DFT results

Crystal	Symmetry	Case	Functional	Result	measured
RhAl	P3m1	-	PBEsol	density 7.571 g/cm³; mean distance to the nearest neighbour 2.478 Å; lattice constant a 2.808 Å; lattice constant c 8.347 Å; mean distance from the Rh site to its 12 nearest neighbours 2.719 Å	RhAl (Pm-3m): density = 8.1 g/cm³ (X-ray)
K2PdP2	#63	-	r2SCAN	density 3.10 g/cm³; cohesive energy 3.15 eV/atom	density = 3.142 g/cm³ (K2PdAs2 type, X-ray)
ScNbN2	#194	-	r²SCAN+rVV10	density 6.41 g/cm³; energy above competing phases -111 meV/atom; cohesive energy 7.10 eV/atom	-
AuGa2Al3	#129	nonmagnetic calculation	r2SCAN	density 6.50 g/cm³; cohesive energy 3.47 eV/atom; states at Fermi level 0.318 per eV per atom	-
Co21Os2B6	Fm-3m	-	r2SCAN	density 9.95 g/cm³; energy above competing phases 58 meV/atom; cohesive energy 5.32 eV/atom; states at Fermi level 0.89 per eV per atom	-
trihafnium tetranitride (Hf3N4)	#166	-	PBE	density 11.52 g/cm³; energy above competing phases 73 meV/atom; cohesive energy 7.27 eV/atom	Hf3N4 (cubic (c-Hf3N4), I-43d): density = 13.06 g/cm³
MgGa2	#141	-	r2SCAN	density 5.01 g/cm³; energy above competing phases 84 meV/atom; cohesive energy 2.53 eV/atom; states at Fermi level 0.36 per eV per atom	-
Fe3(PO4)2	Pbca	-	r²SCAN+U	density 3.56 g/cm³; energy above competing phases 57 meV/atom	Fe3(PO4)2 (sarcopside, P21/c): density = 3.94 g/cm³ (calculated from X-ray cell)
NaLuO2	#141	-	r2SCAN	density 7.48 g/cm³; energy above competing phases 12 meV/atom; cohesive energy 5.80 eV/atom	-
SrNiZnSi	#63	-	r2SCAN	density 5.17 g/cm³; energy above competing phases 47 meV/atom; cohesive energy 3.58 eV/atom; states at Fermi level 0.60 per eV per atom	-
K2PtSb2	#63	-	PBE	density 5.09 g/cm³; energy above competing phases -46 meV/atom; cohesive energy 3.00 eV/atom	-
BaPtPb3	#107	-	r2SCAN	density 10.55 g/cm³; cohesive energy 3.81 eV/atom; states at Fermi level 0.34 per eV per atom	-